Calculated properties

ZnIn2SnCl6 (P1) by r2SCAN+rVV10 -> nearest neighbours (Zn–Cl) 2.23 Å, nearest neighbours (Sn–Cl) 2.47 Å, nearest neighbours (In–Cl) 2.84 Å
Bi2PuO4Cl (P4/mmm) by r²SCAN -> nearest neighbours (Bi–O) 2.25 Å, nearest neighbours (Pu–O) 2.43 Å, nearest neighbours (Bi–Cl) 3.38 Å
PbNa4Si2Se6 (C2, #5) by r2SCAN+rVV10 -> nearest neighbours (Si–Se) 2.28 Å, nearest neighbours (Na–Se) 2.94 Å, nearest neighbours (Pb–Se) 3.07 Å
NaLuTe2 (R-3m) by r2SCAN+rVV10 -> nearest neighbours (Lu–Te) 3.03 Å, nearest neighbours (Na–Te) 3.20 Å
La-Cu-Au-In compound LaCuAu4In2 (R-3m, #166) by r²SCAN -> nearest neighbours (Au–In) 2.76 Å, nearest neighbours (Cu–Au) 2.77 Å, nearest neighbours (La–Au) 3.18 Å
cadmium zinc chloride (CdZn2Cl6) (C2/c, #15) by r2SCAN+rVV10 -> nearest neighbours (Zn–Cl) 2.24 Å, nearest neighbours (Cd–Cl) 2.55 Å
Zr-Pd-In-Al compound Zr3Pd3In2Al (Amm2, #38) by r²SCAN -> nearest neighbours (Pd–Al) 2.52 Å, nearest neighbours (Pd–In) 2.72 Å, nearest neighbours (Zr–Pd) 2.79 Å
Hf (Cmcm) by r²SCAN -> nearest neighbours (Hf–Hf) 2.89 Å
C12H14Cl2N2O8 (P-1, #2) by r2SCAN+rVV10 -> nearest neighbours (C–H) 1.08 Å, nearest neighbours (C–N) 1.35 Å, nearest neighbours (O–Cl) 1.44 Å
Ba-Sr-Pt compound BaSrPt2 (P-6m2, #187) by r²SCAN -> nearest neighbours (Pt–Pt) 2.70 Å, nearest neighbours (Sr–Pt) 3.17 Å, nearest neighbours (Ba–Pt) 3.18 Å
MnCu13Ge3S16 (P-43n, #218) by r²SCAN -> nearest neighbours (Mn–S) 2.24 Å, nearest neighbours (Ge–S) 2.25 Å, nearest neighbours (Cu–S) 2.27 Å
C16H16BFeP (P-1, #2) by r2SCAN+rVV10 -> nearest neighbours (C–H) 1.08 Å, nearest neighbours (B–H) 1.21 Å, nearest neighbours (C–C) 1.39 Å, nearest neighbours (C–P) 1.80 Å, nearest neighbours (Fe–C) 1.98 Å